Calculated properties

## HfRuIrAl in F$\bar{4}$3m, No. 216
r2SCAN+SOC results
energy separation between the VBM and the split-off band: 0.31 eV
hole-band spin splitting: 32 meV
spin splitting of the conduction band: 0.00 meV
CB spin-splitting coefficient α: 0.33 eV Å

## YZnAsS in R$\bar{3}$m, No. 166
r2SCAN+SOC results
energy separation between the VBM and the split-off band: 0.25 eV
hole-band spin splitting: 0.00 meV
spin-splitting coefficient α$_{VB}$: 0.00 eV Å
spin splitting of the conduction band: 0.00 meV
CB spin-splitting coefficient α: 0.00 eV Å

## HfZr3Se8 in R-3m
r2SCAN+SOC results
energy separation between the VBM and the split-off band: 0.48 eV
hole-band spin splitting: 0.00 meV
spin-splitting coefficient α$_{VB}$: 0.00 eV Å
spin splitting of the conduction band: 0.00 meV
CB spin-splitting coefficient α: 0.00 eV Å

## HgIn2Se3S in P1
r2SCAN+SOC results
energy separation between the VBM and the split-off band: 0.28 eV
hole-band spin splitting: 0.00 meV
spin-splitting coefficient α$_{VB}$: 0.20 eV Å
spin splitting of the conduction band: 0.00 meV
CB spin-splitting coefficient α: 0.18 eV Å

## InGaAlSb$_{3}$ in Imm2, No. 44
r2SCAN+SOC results
energy separation between the VBM and the split-off band: 0.70 eV
hole-band spin splitting: 0.00 meV
spin splitting of the conduction band: 1 meV
CB spin-splitting coefficient α: 0.22 eV Å

## MgZnSeS in P3m1, No. 156
r2SCAN+SOC results
energy separation between the VBM and the split-off band: 0.29 eV
hole-band spin splitting: 0.00 meV
spin splitting of the conduction band: 0.00 meV
CB spin-splitting coefficient α: 0.07 eV Å

## LiBaSF in P4/nmm, No. 129
r2SCAN+SOC results
energy separation between the VBM and the split-off band: 0.12 eV
hole-band spin splitting: 0.00 meV
spin-splitting coefficient α$_{VB}$: 0.00 eV Å
spin splitting of the conduction band: 0.00 meV
CB spin-splitting coefficient α: 0.00 eV Å

## CuZn$_{2}$AlTe$_{4}$ in I$\bar{4}$2m, No. 121
r2SCAN+SOC results
energy separation between the VBM and the split-off band: 0.58 eV
hole-band spin splitting: 1 meV
spin-splitting coefficient α$_{VB}$: 0.10 eV Å
spin splitting of the conduction band: 0.00 meV

## SrAlSnH in P3m1
r2SCAN+SOC results
energy separation between the VBM and the split-off band: 0.37 eV
hole-band spin splitting: 0.00 meV
spin splitting of the conduction band: 0.00 meV
CB spin-splitting coefficient α: 0.11 eV Å